Ta2MnFe (P4/mmm) | r2SCAN | density of states at the Fermi level with spin-orbit coupling: 0.58 per eV per atom | spin-orbit-corrected cohesive energy E_coh: 5.81 eV/atom
LaAs3O9 (Cmcm) | r2SCAN | hull distance: 89 meV per atom | cohesive energy per atom: 4.70 eV/atom | mass density: 5.85 g/cm3
RbNaBeCl4 (P2_1/m) | r2SCAN+rVV10 | electron DOS mass mde: 0.42 m₀ | effective density of states for electrons at T = 300 K: 6.9e+18 cm⁻³ | energy distance from the lowest conduction band to the next: 1.45 eV | hole effective mass: 3.9 m₀ | hole density-of-states effective mass: 5.9 m₀ | effective density of states in the valence band at 300 K: 3.6e+20 cm⁻³
amorphous Ge24Te44S32 (at.%) | r2SCAN+rVV10 (remark: a learned potential made the glass; the alloy has partly unmixed) | ρ: 4.39 g/cm3